DFT results

Task: estimate the LDA result for ordered PtS0.5Se1.5 (P2/m).
Answer: unit cell volume (12 atoms) 230.9 Å³ and volume per atom 19.24 Å³

Task: estimate the SevenNet-l3i5+D3(BJ) (machine-learned potential) result for AlIn3P4 (P3m1).
Answer: unit cell volume 193.6 Å³ and number of formula units Z 1

Q: What does r2SCAN give for As2SiZn (Pna21)?
A: The unit cell volume is 343.8 Å³ and the number of atoms in the cell is 16.

Q: What does r2SCAN give for vacancy-ordered double perovskite Cs2HfBr6 (Fm-3m)?
A: The unit cell volume is 1321 Å³ and the number of atoms in the cell is 36.

Q: What does PBEsol give for In2IrLi (Fm-3m)?
A: The unit cell volume is 267.9 Å³, the number of atoms in the cell is 16 and the volume per atom is 16.74 Å³.

Q: What does PBEsol give for AgAl4CuSi2Sr2 (C2) (remark: doubtful: it relaxed to a cell whose proportions differ from the given one's by over 8%)?
A: The unit cell volume is 390.9 Å³ and the number of formula units Z is 2.

Task: estimate the r2SCAN+D3(BJ) result for Se (P3121) (remark: doubtful: it relaxed to a cell whose proportions differ from the given one's by over 8%).
Answer: unit cell volume 80.42 Å³ and number of atoms in the cell 3

Task: estimate the r2SCAN-L result for IrRhZnAl (F-43m).
Answer: unit cell volume 217.1 Å³, number of atoms in the cell 16 and volume per atom 13.57 Å³